Calculated properties

At the r2SCAN+rVV10 level, BaBiAs in P2_1/m shows a formation energy of -0.9 eV per atom. At the DFT-r2SCAN level, LuTi2TaO8 in I-4m2 shows a formation energy of -3.3 eV per atom. According to r2SCAN+rVV10, SrMgS2O8 in R-3 (remark: doubtful: it includes the strain energy of another functional's geometry) has a formation energy of -2.4 eV per atom. At the HSEsol level, Tl2Nb3Br9 in C2/m shows a formation energy of -1.0 eV per atom.